Formula & Symmetry & Method & Result \\
\hline
WSBr & F-43m & PBE & volume of the conventional unit cell (48 atoms) 1017 Å³ \\
NaCl-type baria & - & revPBE & volume of the conventional unit cell 177.8 Å³; number of formula units Z 4 \\
Ba2BiF & I4/mmm & r²SCAN & volume of the conventional unit cell (Z = 4) 545.9 Å³ \\
CdAl2HfO6 & P-6m2 & r²SCAN & volume of the conventional unit cell (Z = 1) 122.9 Å³ \\